Within r2SCAN+rVV10, amorphous LaZrLuON (23.8 at.% La, 10 at.% Zr, 9.5 at.% Lu, 30 at.% O and 26.6 at.% N) (remark: a learned potential made the glass) is found to have a density of 6.588 g/cm³, a Young's modulus of 85.089 GPa, a mean coordination of the cations of 5.524, a mean bond length of 2.363 Å and a formation energy of -2.615 eV/atom.

gamma-Ca2SiO4 [Pnma] was studied in r2SCAN, where its density equals 2.98 g/cm³, its energy above competing phases equals -24 meV/atom and its cohesive energy equals 6.21 eV/atom. As measured, it has a density of 2.97 g/cm³ (γ, 298 K).